[HSE06 hybrid DFT] Cs3KRb2O6 (cesium potassium rubidium oxide) (No. 44), +1.2% equibiaxial strain in (001): longest Rb–neighbour distance in the first coordination sphere = 3.146 angstrom, strain along the (001) plane normal = -0.618 %